Simulation summary

[r²SCAN + SOC] Pd3Si (Pnma) (remark: The undoped crystal's own electrons and holes change the coefficient by 10 μV/K or more up to 10²¹ per cm³ at 300 K, up to 10²¹ at 600 K and up to 10²¹ at 900 K, and the second set's often at heavier doping and lower temperature too. Those values, of which some even have their sign reversed, hang on the overlap, and on giving electrons and holes the same relaxation time): intrinsic Seebeck coefficient along the c axis at 300 K = -10 μV K⁻¹, intrinsic Seebeck coefficient along the c axis at 600 K = -5 μV K⁻¹, intrinsic Seebeck coefficient along the c axis at 900 K = 1 μV K⁻¹
[r2SCAN meta-GGA] CuInS2 (copper indium sulfide) (R3m): single-crystal elastic constant C11 = 112 GPa, single-crystal elastic constant C12 = 55.7 GPa, single-crystal elastic constant C13 = 38.6 GPa, single-crystal elastic constant C33 = 119 GPa, single-crystal elastic constant C44 = 15.8 GPa, single-crystal elastic constant C14 = -7.7 GPa
[r2SCAN meta-GGA] Mg2PdSn2 (C2/m): calculated bandgap energy = 0.00 eV
[r²SCAN with HSE06 band edges] half-Heusler yttrium palladium bismuthide, Te_{Bi}: (+/0) CTL above the VBM = 0.28 eV, (+/0) CTL below the CBM = 0.02 eV
[r2SCAN meta-GGA] Zn2MgBa2 (C2/c): spectral width of the hyperbolic regime = 0.00 eV, absorptive part ε_2 of the interband dielectric function averaged from 800 to 2500 nm = 40
[HSE06 hybrid DFT] NpULiSe4 (Imma): calculated bandgap energy = 1.29 eV
[r2SCAN meta-GGA] Fe3Cr2Ge2 (R3m): ω_p = 2.45 eV, √⟨v_F²⟩ = 3.14 ×10⁵ m/s, λ × ρ_0 = 33.0 ×10⁻¹⁶ Ω m², lowest Drude plasma frequency = 1.47 eV, largest principal value of ω_p = 2.81 eV, electrical resistivity times electron mean free path (ρ·λ) for transport along the best axis = 26.6 ×10⁻¹⁶ Ω m²
[r2SCAN meta-GGA] Zn5Ca2Ge3 (P-4m2): density of states at the Fermi energy = 0.33 per eV per atom
[r2SCAN meta-GGA] ZnSr2F6 (P21/c): electric field gradient V_zz at Sr = -4.31 ×10²¹ V/m², η_Q(Sr) = 0.39, Sr quadrupolar coupling constant C_Q (absolute value) = 31.8 MHz, highest Sr NQR frequency = 5.23 MHz, electric field gradient V_zz at Zn = 2.73 ×10²¹ V/m², η_Q(Zn) = 0.94
[r2SCAN meta-GGA] Al4Ga4Fe4Sc (I4/mmm): m(Sc) = -0.18 Bohr magnetons, m(Fe) = 2.07 Bohr magnetons, m(Al) = -0.05 Bohr magnetons
[r2SCAN meta-GGA] Au4PtCa5 (P4/mmm): E_f = -0.84 eV/atom
[DD-PBE0] MnCa2S3 (P-3m1) (remark: not the ground state): net magnetic moment μ = 0.83 μ_B/atom
[HSE06 hybrid DFT] Sn2TeS3 (C2/m), F_{Te} (remark: further charges may be stable): (+/0) CTL above the VBM = 1.03 eV, (+/0) CTL below the CBM = 0.03 eV
[r2SCAN meta-GGA] Ba2GeO4 (barium orthogermanate) (Pnma): number of electrons in occupied 5p states per Ba atom = 5.9, centroid of the occupied Ba 5p PDOS (E_VBM = 0) = -10.42 eV, number of electrons in occupied 4s states per Ge atom = 0.5, centroid of the occupied Ge 4s PDOS (E_VBM = 0) = -5.79 eV, number of electrons in occupied 4p states per Ge atom = 1.0, centroid of the occupied Ge 4p PDOS (E_VBM = 0) = -2.98 eV
[r²SCAN+rVV10] HfRaSe3 (Pnma): volume = 29.1 A^3/atom
[r²SCAN+rVV10] Bi12Pd4Sr (Im-3): shortest Pd–Bi bond length = 2.78 Å, shortest Sr–Bi bond length = 3.71 Å
[r²SCAN+U] SnNiF6 (R-3): electron effective mass in the ab plane = 0.62 m₀, effective mass of electrons along the crystallographic c axis = 0.58 m₀
[r2SCAN meta-GGA] Ni4RhGa5 (P4/mmm): absorptive part ε_2 of the interband dielectric function averaged from 800 to 2500 nm = 18
[r2SCAN meta-GGA] InCoY4 (C2/c): E_f = -0.25 eV/atom
[r2SCAN meta-GGA] Al2V3 (C2/c): number of electrons in occupied 3d states per V atom = 4.0, normalized first moment of the occupied V 3d projected density of states about E_F = -1.64 eV, number of electrons in occupied 3p states per Al atom = 2.4, normalized first moment of the occupied Al 3p projected density of states about E_F = -3.35 eV
[r2SCAN meta-GGA] In3Rh2 (Immm): C_abs/V of a small sphere in water (400–700 nm) = 19 μm²/μm³, C_abs/V of a small sphere in water (700–1350 nm) = 7.4 μm²/μm³
[DFT (PBEsol)] CdZrO3 (cadmium zirconate) (Pnma), using the CaZrO3 cell parameters (remark: without LO-TO splitting): ω_max(Γ) = 726 1/cm
[r2SCAN meta-GGA] AlFeSc4 (C2/c): electric field gradient V_zz at Fe = -4.02 ×10²¹ V/m², η_Q(Fe) = 0.30, electric field gradient V_zz at Al = 1.53 ×10²¹ V/m², η_Q(Al) = 0.85, Al quadrupolar coupling constant C_Q (absolute value) = 5.42 MHz, highest Al NQR frequency = 1.47 MHz
[r²SCAN+rVV10] LaY2Sb3 (Immm): resistivity–mean free path product along the worst axis = 97.5 ×10⁻¹⁶ Ω m²